formula; symmetry; functional; result
In₅As₂Sb₃; Imm2; DFT-LDA; "unit cell volume 628.0 Å³; number of formula units Z 2; volume per atom 31.40 Å³"
V5RhAl2; P-4m2; MACE-MPA-0 (machine-learned potential); "unit cell volume (8 atoms) 110.2 Å³; volume per atom 13.78 Å³"
KCs₂P; Fm3̄m; GGA-PBEsol; volume of the unit cell (Z = 4) 591.1 Å³
NdPt2; Fd-3m; SCAN; volume of the unit cell (24 atoms) 453.6 Å³
Hf₄NbN₅; R3̄m; GGA-PBEsol; "unit-cell volume (hexagonal axes) 334.7 Å³; number of formula units Z 3; volume per atom 11.16 Å³"
Cs2Ge2BrCl5; Cm; DFT-LDA; "unit cell volume 567.6 Å³; number of atoms in the cell 20"
In₂Ge₃Sb₂; Imm2; r2SCAN+rVV10; "volume of the unit cell 816.8 Å³; number of atoms in the cell 28"
AlGa₃Sn₄Te₄; Pm; rVV10; "unit cell volume (12 atoms) 405.0 Å³; volume per atom 33.75 Å³"
Cu₃Al; P6₃/mmc; GGA-PBEsol; "cell volume 95.67 Å³; number of formula units Z 2"
TlBiF₄; P4/mmm; SevenNet-l3i5 (machine-learned potential); "unit cell volume 110.0 Å³; number of atoms in the cell 6"
Nb₂Mo₈CuPtAl₄; Cm; r2SCAN+D3(BJ); "conventional cell volume 484.4 Å³; number of atoms in the cell 32; volume per atom 15.14 Å³"
Nb₃TaN₄; P6̄m2; PET-OMat-S (machine-learned potential); "cell volume V 87.08 Å³; number of formula units Z 1"